Computed values

FeCoN2 (space group P-4m2, tetragonal)
functional: GGA-PBEsol
cell volume V: 36.62 Å³
number of formula units Z: 1

KSr5TaO8 (space group Immm, orthorhombic)
functional: GGA-PBEsol
cell volume V: 510.3 Å³
number of formula units Z: 2
volume per atom: 17.01 Å³

TiWZn6 (space group P4/mmm, tetragonal)
functional: vdW-DF2
cell volume V (Z = 1): 122.6 Å³

Cu2Sb-type Fe2As
functional: GGA-PBE
cell volume V: 77.90 Å³
number of atoms in the cell: 6
volume per atom: 12.98 Å³

CaCu2O3 (space group Pmmn, orthorhombic)
functional: MACE-MPA-0 (machine-learned potential)
cell volume V (Z = 2): 153.6 Å³

MgK2ZnH4F2 (space group I4/mmm, tetragonal)
functional: HSE06 hybrid DFT
cell volume V: 255.7 Å³
number of formula units Z: 2
volume per atom: 12.78 Å³

K2AgBS3 (space group P-1, triclinic)
functional: r2SCAN+rVV10
cell volume V: 344.3 Å³
number of formula units Z: 2

(O2)Pd2(HF)2(HF2)F8 (space group P-1, triclinic)
functional: r2SCAN+rVV10
cell volume V (38 atoms): 434.0 Å³

Mg2TiGeO6 (space group R3, rhombohedral)
functional: r2SCAN meta-GGA
cell volume V (hexagonal axes): 299.1 Å³
number of atoms in the cell: 30
volume per atom: 9.970 Å³

ZrRhAgSn (space group F-43m)
functional: r2SCAN meta-GGA
cell volume V: 290.0 Å³
number of atoms in the cell: 16

Li2InGaSe4 (space group I-42m, tetragonal)
functional: HSE06 hybrid DFT
remark: doubtful: it relaxed to a cell whose proportions differ from the given one's by over 8%
cell volume V: 429.7 Å³
number of atoms in the cell: 16

InNbO4 (space group F-43m, cubic)
functional: r2SCAN meta-GGA
cell volume V: 707.2 Å³
number of formula units Z: 4

α-PbO2-type GeO2 (space group Pbcn)
functional: rigid-ion Morse (force field)
cell volume V (12 atoms): 112.2 Å³

BaCuBiSe3 (space group P2_1/m, monoclinic)
functional: r2SCAN meta-GGA
cell volume V: 339.6 Å³
number of atoms in the cell: 12

Sc2ZrAs2Se2 (space group Pmmm)
functional: GGA-PBEsol
cell volume V (7 atoms): 153.2 Å³

AgZn2InS4 (space group I-4)
functional: r2SCAN meta-GGA
cell volume V: 349.3 Å³
number of atoms in the cell: 16
volume per atom: 21.83 Å³

PbSiO3 (space group Pm-3m, cubic)
functional: SevenNet-l3i5+D3(BJ) (machine-learned potential)
cell volume V (5 atoms): 51.64 Å³

Ti2InN (space group R3m, rhombohedral)
functional: GGA-PBEsol
cell volume V (hexagonal axes): 168.3 Å³
number of atoms in the cell: 12
volume per atom: 14.02 Å³

Cr2S3 (space group R-3, rhombohedral)
functional: DFT-LDA
cell volume V (hexagonal axes, Z = 6): 444.4 Å³

C28H14Cl2N4 (space group P-1, triclinic)
functional: r2SCAN+D3(BJ)
cell volume V: 509.9 Å³
number of formula units Z: 1

GeSb4Te6S (space group P-3m1, trigonal)
functional: rev-vdW-DF2
cell volume V: 366.0 Å³
number of atoms in the cell: 12

InSnBi (space group Pnma)
functional: GGA-PBEsol
cell volume V (12 atoms): 339.5 Å³

Li2BeGeSe4 (space group I-4, tetragonal)
functional: r2SCAN+rVV10
cell volume V: 341.3 Å³
number of atoms in the cell: 16
volume per atom: 21.33 Å³

Cs2Ag4Cl4IBr (space group Pm)
functional: CHGNet 0.3.0 (machine-learned potential)
cell volume V (12 atoms): 404.6 Å³

CdAs2 (space group I4_122, tetragonal)
functional: r2SCAN meta-GGA
cell volume V (12 atoms): 305.5 Å³
volume per atom: 25.45 Å³

Ca2Zn4InGe3 (space group P-4m2)
functional: r2SCAN meta-GGA
cell volume V (Z = 1): 198.4 Å³

Pb3ZnSe2Te2 (space group Amm2, orthorhombic)
functional: DFT-LDA
cell volume V (Z = 2): 462.0 Å³
volume per atom: 28.87 Å³

Rb2Hg2SnI4 (space group I4/mmm)
functional: MACE-MPA-0 (machine-learned potential)
cell volume V: 776.2 Å³
number of formula units Z: 2

NbMoSe2Te2 (space group P-6m2, hexagonal)
functional: rev-vdW-DF2
cell volume V (6 atoms): 140.1 Å³

hexagonal WO3 (space group P6/mmm)
functional: GGA-PBE
cell volume V: 183.7 Å³
number of formula units Z: 3
volume per atom: 15.30 Å³

CuAgGeS2Te (space group P1, triclinic)
functional: GGA-PBEsol
cell volume V: 133.3 Å³
number of atoms in the cell: 6

Zr3CuP (space group Cmcm, orthorhombic)
functional: GGA-PBEsol
cell volume V: 379.4 Å³
number of atoms in the cell: 20